{"compound": "monoclinic Zr6C3O2", "space_group": "C2/m, no. 12", "system": "N interstitial defect", "method": "r²SCAN", "relaxation volume Ω_rel of an interstitial nitrogen atom [Å^3]": 0.6, "net cell magnetic moment change ΔM for one added N atom [μB]": 0.00}
{"compound": "tetragonal NbSiO4", "space_group": "I41/amd, no. 141", "system": "N interstitial defect", "method": "r²SCAN", "relaxation volume Ω_rel of an interstitial nitrogen atom [Å^3]": -8.4, "net cell magnetic moment change ΔM for one added N atom [μB]": 0.27}